- melt-quenched amorphous silicon yttrium aluminum oxynitride (Si0.49Y0.3Al0.21O1.313N0.288): r²SCAN+rVV10 (remark: a learned potential made the glass; this method failed its lab check; its conductivities tend to be low) Allen–Feldman thermal conductivity κAF at T = 100 K 0.417 W m⁻¹ K⁻¹, Allen–Feldman thermal conductivity κAF at T = 150 K 0.590 W m⁻¹ K⁻¹, Allen–Feldman thermal conductivity κAF at T = 200 K 0.713 W m⁻¹ K⁻¹, Allen–Feldman thermal conductivity κAF at T = 250 K 0.802 W m⁻¹ K⁻¹, Allen–Feldman thermal conductivity κAF at T = 400 K 0.955 W m⁻¹ K⁻¹, Allen–Feldman thermal conductivity κAF at T = 500 K 1.01 W m⁻¹ K⁻¹
- SnSiO3 (P2/c, No. 13): DFT (r2SCAN) conduction-band effective mass 1.50 m₀
- PbCu4Au3O12 (Im-3, No. 204): r²SCAN+U atomic volume 10.5 Å³/atom
- melt-quenched amorphous indium zinc tin oxide (Zn/(In+Zn+Sn) = 0.28, Sn/(In+Zn+Sn) = 0.11): r²SCAN+rVV10 (remark: a learned potential made the glass) average Born effective charge of In 3.26 e, average Born effective charge of O -2.14 e, average Born effective charge of Sn 3.96 e, average Born effective charge of Zn 2.18 e
- RaPbSe2 (R-3m, No. 166): hybrid DFT (HSE06) formation energy from the elements -1.33 eV atom⁻¹
- Pt5InTe (P4/mmm, No. 123): DFT (r2SCAN) atomic volume 17.7 Å³/atom
- ordered Mg0.5Zn0.5Te0.125Se0.875 (Pm, No. 6): PET-OMat-S+D3(BJ) (machine-learned potential) atomic volume 25.0 Å³/atom
- melt-quenched amorphous lanthanum-oxygen (40 at.% La and 60 at.% O), substitutional Ga impurity at the La site (GaLa), arithmetic mean over sites: DFT (r2SCAN) (remark: the same calculation in HSE06 failed its lab check; a learned potential made the glass) charge-state transition level (+/0) referenced to the VBM 0.24 eV, charge-state transition level (0/−) referenced to the VBM 3.34 eV, charge-state transition level (−/2−) referenced to the VBM 2.27 eV, charge-state transition level (0/2−) referenced to the VBM 2.81 eV
- C10H20MnO12 (P-1, No. 2): r²SCAN+U+rVV10 valence band edge splitting ΔEv between spin channels 0.02 eV, conduction band edge splitting ΔEc between spin channels 0.00 eV
- Cu3ZrSe4 (P-43m, No. 215): DFT (r2SCAN) formation energy from the elements -0.63 eV atom⁻¹
- NaInW2O8 (P2/c, No. 13), gap: HSE06, wavelength: 589, thickness: 500: r²SCAN with independent particles and HSE06's gap, where absorption reaches 1 per μm (remark: by direct transitions alone, 0.05 eV above the indirect gap) optical absorption edge taken at α = 1 μm⁻¹ 4.88 eV
- YPt2Al3 (C2/m, No. 12): DFT (r2SCAN) DOS(EF) (with SOC) 0.43 per eV per atom, atomisation energy per atom including spin-orbit effects 5.29 eV atom⁻¹
- BaAl2(P2O7)2 (P-1, No. 2), interstitial H atom (H(i)): DD-RSH-CAM (remark: further charges may be stable) charge-state transition level (+/−) referenced to the VBM 6.34 eV, charge-state transition level (+/−) under the CBM 3.94 eV
- CsYZnTe3 (Cmcm, No. 63): r²SCAN+rVV10 static relative permittivity 11.2
- InGaMgO4 (R3m): hybrid DFT (HSE06) atomic volume 11.6 Å³/atom
- Ag4F3 (Amm2): DFT (r2SCAN) L* (CIELAB colour) 51, color coordinate a* 14, CIELAB yellow-blue coordinate b* 2, chroma in the CIE L*a*b* colour space 14